Calculated properties

Calculations on MoCr₂C (space group Cmcm) with PET-OMat-S (machine-learned potential) yield a unit cell volume (16 atoms) of 169.9 Å³ and a volume per atom of 10.62 Å³. With PET-MAD-S 1.6 (machine-learned potential), we obtain for C14 SrMg₂ a unit cell volume of 386.3 Å³ and a number of formula units Z of 4.